Computed values

With r²SCAN, we obtain for the Ti-Ni-Al compound TiNi4Al5 in P4/mmm (remark: metallic, and in good metals electrons carry most of the heat) an electronic thermal conductivity from the Wiedemann–Franz law at 300 K of 57 W/(m·K), a B/G ratio of 1.96, a speed of longitudinal sound waves of 7.00 km s⁻¹, a shear-wave speed cs of 3.86 km s⁻¹, a Debye sound velocity vD of 4.30 km s⁻¹, a T_Debye of 551 K and a minimum lattice thermal conductivity of 1.5 W/(m·K).

With r²SCAN, we obtain for HfMoP in P-62m (remark: metallic, and in good metals electrons carry most of the heat) an electronic thermal conductivity from the Wiedemann–Franz law at 300 K of 17 W/(m·K), a B/G ratio of 1.68, a speed of longitudinal sound waves of 5.98 km s⁻¹, a shear-wave speed cs of 3.44 km s⁻¹, a Debye sound velocity vD of 3.82 km s⁻¹, a T_Debye of 455 K and a minimum lattice thermal conductivity of 1.1 W/(m·K).

With Boltzmann equation in r2SCAN, we obtain for barium niobium oxide (Ba3Nb2O7) in I4/mmm (remark: without scattering by electrons; metallic, and in good metals electrons carry most of the heat; the lattice part leaves out scattering by electrons, so may be too high) a r²SCAN Wiedemann-Franz electronic thermal conductivity κel at 300 K of 36.00 W/(m·K), a maximum-to-minimum directional phonon thermal conductivity ratio at 300 K from the r²SCAN functional of 2.02, a lowest directional κL at 300 K (r2SCAN) of 3.51 W/(m·K) and a Tr(κL)/3 at 300 K from DFT (r2SCAN) and the Boltzmann transport equation of 5.90 W/(m·K).

Calculations on gold chromium telluride (AuCrTe4) in P2/m with r2SCAN+rVV10 (remark: metallic, and in good metals electrons carry most of the heat) yield a carrier thermal conductivity LσT at 300 K calculated with PBEsol of 7.3 W/(m·K), a B/G ratio of 1.46, a speed of longitudinal sound waves of 3.08 km s⁻¹, a shear-wave speed cs of 1.84 km s⁻¹, a Debye sound velocity vD of 2.04 km s⁻¹, a T_Debye of 201 K and a minimum lattice thermal conductivity of 0.41 W/(m·K).

Calculations on r-Al2Ti (T/K = 300) with r²SCAN (remark: metallic, and in good metals electrons carry most of the heat; the lattice part leaves out scattering by electrons, so may be too high) yield an electronic thermal conductivity from the Wiedemann–Franz law at 300 K of 43 W/(m·K), a lattice thermal conductivity of 21 W/(m·K), a phonon thermal conductivity of the isotopically pure crystal of 23 W/(m·K), a lattice thermal conductivity κL for 100 nm grains of 15 W/(m·K), a phonon thermal diffusivity of 9.3 mm²/s, an isochoric heat capacity Cv of 2.30 MJ/(m³ K) and a heat-capacity-weighted anharmonic linewidth (% of frequency) of 0.35.

With r²SCAN, we obtain for the Ca-Pd-Sn compound Ca2PdSn3 in Cm (remark: metallic, and in good metals electrons carry most of the heat) an electronic thermal conductivity from the Wiedemann–Franz law at 300 K of 12 W/(m·K), a B/G ratio of 2.24, a speed of longitudinal sound waves of 3.92 km s⁻¹, a shear-wave speed cs of 2.07 km s⁻¹, a Debye sound velocity vD of 2.32 km s⁻¹, a T_Debye of 235 K and a minimum lattice thermal conductivity of 0.52 W/(m·K).

Calculations on hafnium silicide (Hf3Si2) in P4/mbm (T/K = 300) with r²SCAN (remark: metallic, and in good metals electrons carry most of the heat; the lattice part leaves out scattering by electrons, so may be too high) yield an electronic thermal conductivity from the Wiedemann–Franz law at 300 K of 21 W/(m·K), a lattice thermal conductivity of 34 W/(m·K), a phonon thermal conductivity of the isotopically pure crystal of 41 W/(m·K), a lattice thermal conductivity κL for 100 nm grains of 14 W/(m·K), a phonon thermal diffusivity of 16 mm²/s, an isochoric heat capacity Cv of 2.10 MJ/(m³ K) and a heat-capacity-weighted anharmonic linewidth (% of frequency) of 0.16.

Calculations on Ti6AlC4 in Cmcm with r²SCAN (remark: metallic, and in good metals electrons carry most of the heat) yield an electronic thermal conductivity from the Wiedemann–Franz law at 300 K of 25 W/(m·K), a B/G ratio of 1.39, a speed of longitudinal sound waves of 9.08 km s⁻¹, a shear-wave speed cs of 5.51 km s⁻¹, a Debye sound velocity vD of 6.09 km s⁻¹, a T_Debye of 790 K and a minimum lattice thermal conductivity of 2.1 W/(m·K).

Calculations on titanium tantalum nitride (Ti7TaN8) in Fm-3m (T/K = 300) with r²SCAN (remark: metallic, and in good metals electrons carry most of the heat; the lattice part leaves out scattering by electrons, so may be too high) yield an electronic thermal conductivity from the Wiedemann–Franz law at 300 K of 35 W/(m·K), a lattice thermal conductivity of 19 W/(m·K), a phonon thermal conductivity of the isotopically pure crystal of 21 W/(m·K), a lattice thermal conductivity κL for 100 nm grains of 11 W/(m·K), a phonon thermal diffusivity of 5.8 mm²/s, an isochoric heat capacity Cv of 3.22 MJ/(m³ K) and a heat-capacity-weighted anharmonic linewidth (% of frequency) of 1.2.

With r²SCAN, we obtain for the Ca-Ni-Ga compound CaNi2Ga in P6_3/mmc (remark: metallic, and in good metals electrons carry most of the heat) an electronic thermal conductivity from the Wiedemann–Franz law at 300 K of 54 W/(m·K), a B/G ratio of 2.27, a speed of longitudinal sound waves of 4.69 km s⁻¹, a shear-wave speed cs of 2.47 km s⁻¹, a Debye sound velocity vD of 2.77 km s⁻¹, a T_Debye of 316 K and a minimum lattice thermal conductivity of 0.79 W/(m·K).

Calculations on Cu7Ag in P4/mmm with r²SCAN (remark: metallic, and in good metals electrons carry most of the heat) yield an electronic thermal conductivity from the Wiedemann–Franz law at 300 K of 340 W/(m·K), a B/G ratio of 3.18, a speed of longitudinal sound waves of 4.79 km s⁻¹, a shear-wave speed cs of 2.25 km s⁻¹, a Debye sound velocity vD of 2.54 km s⁻¹, a T_Debye of 328 K and a minimum lattice thermal conductivity of 0.97 W/(m·K).

With r²SCAN, we obtain for yttrium manganese carbide (YMnC2) in Cmcm (remark: metallic, and in good metals electrons carry most of the heat) a carrier thermal conductivity LσT at 300 K calculated with PBEsol of 22 W/(m·K), a B/G ratio of 1.46, a speed of longitudinal sound waves of 7.59 km s⁻¹, a shear-wave speed cs of 4.54 km s⁻¹, a Debye sound velocity vD of 5.02 km s⁻¹, a T_Debye of 651 K and a minimum lattice thermal conductivity of 1.8 W/(m·K).

Calculations on the Ba-Pt compound BaPt5 in P6/mmm with r²SCAN (remark: metallic, and in good metals electrons carry most of the heat) yield an electronic thermal conductivity from the Wiedemann–Franz law at 300 K of 35 W/(m·K), a B/G ratio of 2.47, a speed of longitudinal sound waves of 3.99 km s⁻¹, a shear-wave speed cs of 2.05 km s⁻¹, a Debye sound velocity vD of 2.29 km s⁻¹, a T_Debye of 254 K and a minimum lattice thermal conductivity of 0.62 W/(m·K).